DFT results

- trigonal SmH3 (P-3c1, #165): r²SCAN cell volume V 251.3 Å³, number of atoms in the cell 24, volume per atom 10.47 Å³
- cubic NiAl2 (Fm-3m, #225): GGA-PBEsol cell volume V 178.3 Å³, number of formula units Z 4
- orthorhombic Y2Se2Te (Immm, #71): GAM cell volume V (Z = 2) 338.1 Å³, volume per atom 33.81 Å³
- tetragonal NbVAu2 (P4/mmm, #123): GGA-PBEsol cell volume V (Z = 1) 63.55 Å³
- tetragonal Ag2CdSe4 (I4_1/a, #88): DFT-LDA (remark: doubtful: the cell's symmetry or starting geometry may have kept it from a lower structure) cell volume V 608.0 Å³, number of atoms in the cell 28, volume per atom 21.72 Å³
- tetragonal Co2PtNiAl2 (P-4m2, #115): HSE (remark: doubtful) cell volume V (6 atoms) 91.27 Å³
- tetragonal CuMgNiCoSe4 (P4/nmm, #129): r²SCAN+rVV10 cell volume V (Z = 2) 278.2 Å³
- trigonal Ca2MgAu3 (P-3m1, #164): r²SCAN cell volume V 260.3 Å³, number of atoms in the cell 12
- tetragonal ordered Hg0.8Cd0.2S (I-4m2, #119): r²SCAN+rVV10 cell volume V 509.8 Å³, number of atoms in the cell 20, volume per atom 25.49 Å³
- hexagonal Sr3(BO3)As (P6_3/mmc, #194): r²SCAN cell volume V (Z = 2) 314.1 Å³
- rhombohedral Hg3ZnSe2Te2 (R3m, #160): HSE cell volume V (hexagonal axes) 739.1 Å³, number of formula units Z 3
- rhombohedral ScGaN2 (R-3m, #166): PET-OMat-S+D3(BJ) (machine-learned potential) cell volume V (hexagonal axes) 124.7 Å³, number of formula units Z 3
- orthorhombic Ca3V2O7 (Cmc2_1, #36): r²SCAN+U cell volume V 550.6 Å³, number of atoms in the cell 48
- rhombohedral SmAlH6 (R-3m, #166): r²SCAN cell volume V (hexagonal axes) 213.6 Å³, number of formula units Z 3
- monoclinic TiRhAu (C2/c, #15): HSE cell volume V (12 atoms) 185.3 Å³
- triclinic Ca2SnGeCl8 (P-1, #2): rVV10 cell volume V 332.3 Å³, number of formula units Z 1, volume per atom 27.69 Å³
- cubic PbTiO3: PBE+SOC cell volume V (Z = 1) 62.12 Å³
- rh-In2O3: PBEsol+D3 cell volume V (hexagonal axes) 385.6 Å³, number of atoms in the cell 30
- orthorhombic SrLu2O4 (Cmcm, #63): r²SCAN cell volume V (Z = 4) 394.2 Å³
- columbite CoNb2O6: GGA-PBE cell volume V (Z = 4) 415.1 Å³
- Cs2LiLuCl6 (Fm-3m): r²SCAN cell volume V (Z = 4) 1130 Å³
- tetragonal HfTiNi6 (P4/mmm, #123): r²SCAN cell volume V 96.08 Å³, number of formula units Z 1
- AgMg2(PO4)2 (P21/c): r²SCAN cell volume V 307.8 Å³, number of formula units Z 2
- monoclinic NbS (Cm, #8): GGA-PBEsol cell volume V 129.0 Å³, number of formula units Z 4
- orthorhombic WMoPdSi3 (Amm2, #38): r²SCAN cell volume V 169.0 Å³, number of atoms in the cell 12
- Li2Ni5O6 (R-3m): r²SCAN+U+rVV10 cell volume V (hexagonal axes, 78 atoms) 684.1 Å³
- trigonal Mo6O (P-31m, #162): WC cell volume V 99.87 Å³, number of atoms in the cell 7, volume per atom 14.27 Å³
- Ga2AlP3 (Cmc21): GGA-PBEsol cell volume V 485.0 Å³, number of formula units Z 4
- cubic TaMn (Pm-3m, #221): r²SCAN cell volume V 28.24 Å³, number of atoms in the cell 2
- orthorhombic Rb2PdP2 (Cmcm, #63): HSE cell volume V (20 atoms) 587.2 Å³
- tetragonal CsK2RhO2 (I4/mmm, #139): r²SCAN cell volume V (Z = 2) 283.2 Å³
- rhombohedral La2ThO5 (R-3m, #166): r²SCAN cell volume V (hexagonal axes, 24 atoms) 378.2 Å³